Calculated properties

Crystal	Space group	Theory	ω_upper/ω_lower for the first phonon band gap (PBEsol, 1 if none)	PBEsol zero-point energy [meV atom⁻¹]	S_vib (298 K, PBEsol) [J/(mol K)]	Harmonic Cv(298 K) from PBEsol [J/(mol K)]
CH2N2	Fdd2, no. 43	PBEsol, harmonic	1.13	216.5	22.5	39.5
NaLiNiH4	Pmmm, no. 47	PBEsol, harmonic	1.06	129.3	102.9	96.6